Computed values

Crystal  Theory  Remark  Unit-cell volume [Å³]  Number of atoms in the cell
orthorhombic S$_2$Si  LDA  doubtful: it relaxed to a cell whose proportions differ from the given one's by over 8%  267.7  12